CrO6PdSn [P4_2nm] was studied in r2SCAN meta-GGA, where its isochoric heat capacity (50 K) equals 14.4 J/(mol K), its isochoric heat capacity (100 K) equals 54.9 J/(mol K), its isochoric heat capacity (200 K) equals 123.3 J/(mol K), its isochoric heat capacity (298 K) equals 162.9 J/(mol K), its isochoric heat capacity (600 K) equals 205.2 J/(mol K) and its isochoric heat capacity (1000 K) equals 216.9 J/(mol K).

Within r2SCAN meta-GGA, TiW3 [Immm] is found to have a vibrational entropy (50 K) of 8.4 J/(mol K), a vibrational entropy (100 K) of 36.0 J/(mol K), a vibrational entropy (200 K) of 87.6 J/(mol K), a vibrational entropy (298 K) of 123.6 J/(mol K), a vibrational entropy (600 K) of 190.8 J/(mol K) and a vibrational entropy (1000 K) of 241.2 J/(mol K).